{"formula": "Sr2V0.25Cr0.75O4", "sg": "I4/mmm, no. 139", "case": "random-alloy phase", "xc": "r2SCAN+U", "E_mix [meV atom⁻¹]": -28.4, "interaction parameter of mixing Ω_mix [eV per shared site]": -1.060, "ρ [g/cm3]": 5.28, "(V − V_Vegard)/V_Vegard [%]": -0.4}